Q: What does HSE give for Ge incorporated on the In sublattice (site 3 of 5) in In5Ga2As2Sb5 (No. 8) (1 of 15 replaced)?
A: The substitution energy is 1.13 eV.

Q: What does SevenNet-l3i5 (machine-learned potential) give for Sn substituting for Al (5-fold site) in BaAuAl6 (P4/mmm) (1 in 24)?
A: The substitution energy is -0.28 eV.

Q: What does SevenNet-0 (machine-learned potential) give for Zn incorporated on the Cu sublattice in K5CuSb2 (No. 166) (1 of 4 replaced)?
A: The substitution energy is -0.37 eV.

Q: What does HSE06+D3(BJ) give for Sn incorporated on the In sublattice in PtInF6 (No. 12) (1 of 4 replaced) (remark: doubtful: it relaxed to a cell whose proportions differ from the given one's by over 8%)?
A: The substitution energy is -0.05 eV.

Task: estimate the MACE-MPA-0 (machine-learned potential) result for Pb incorporated on the As sublattice in PdAsO4 (No. 109) (1 of 6 replaced).
Answer: substitution energy 1.26 eV

Task: estimate the AM05 result for Mo incorporated on the vanadium sublattice in Ta5VSn2 (No. 115) (1 of 4 replaced) (remark: doubtful: it includes the strain energy of another functional's geometry).
Answer: substitution energy -0.25 eV

Task: estimate the HSE result for Ge incorporated on the Si sublattice in Au4Si (No. 20) (1 of 6 replaced).
Answer: substitution energy 0.37 eV

Q: What does HSE give for Cd incorporated on the Ti sublattice in Ba3Ti2O6 (No. 139) (1 of 6 replaced)?
A: The substitution energy is 2.76 eV.

Q: What does HSE give for Au incorporated on the In sublattice in delafossite silver indium oxide (No. 166) (1 of 7 replaced) (remark: doubtful: it includes the strain energy of another functional's geometry)?
A: The substitution energy is 5.60 eV.

Q: What does r²SCAN give for Mn substituting for Cr in ScCrO4 (Cmcm) (1 in 6)?
A: The substitution energy is 1.18 eV.

Task: estimate the PET-OMat-S (machine-learned potential) result for Au incorporated on the Ag sublattice in AgCu4Al3 (No. 51) (1 of 4 replaced).
Answer: substitution energy -0.52 eV

Task: estimate the rVV10 result for Al incorporated on the Te sublattice in InSiTe3 (No. 162) (1 of 18 replaced) (remark: doubtful).
Answer: substitution energy 1.33 eV